Crystal; Symmetry; Theory; Remark; Result
Sc6Zn6SnGe2; C2/m; PBEsol; -; "unit cell volume (30 atoms) 528.0 Å³; volume per atom 17.60 Å³"
Al7 C7 Na1 Y2; No. 187; r²SCAN; -; "unit cell volume 218.4 Å³; number of atoms in the cell 17"
Ag1 Hf1 Ta1; No. 129; HSE06; -; cell volume (Z = 2) 114.3 Å³
Mg4 N8 Si3 Sn1; No. 160; PET-OMAD-S (machine-learned potential); -; unit cell volume (hexagonal axes, 48 atoms) 557.5 Å³
SbSe; Fm-3m; PBE; -; "cell volume 214.8 Å³; number of formula units Z 4; volume per atom 26.85 Å³"
Ga1 I1; No. 139; r²SCAN+rVV10; -; "cell volume V 275.3 Å³; number of atoms in the cell 8"
B7 N8 Sc1; No. 38; GFN1-xTB (tight binding); -; cell volume V (Z = 2) 277.4 Å³
Mn2 Ru3 Zn1; No. 164; r²SCAN; doubtful; volume of the conventional unit cell (Z = 2) 160.5 Å³